Simulation summary

Q: What does r2SCAN meta-GGA give for Zr3CoGa5 (P-62m, No. 189)?
A: The formation energy relative to the convex hull is 0.0 meV/atom, the E_coh per atom is 4.62 eV atom⁻¹, the D(EF) is 0.36 per eV per atom, the Sommerfeld parameter γ from the bare DOS at EF is 7.74 mJ/(mol K²) and the density is 7.56 g/cm3.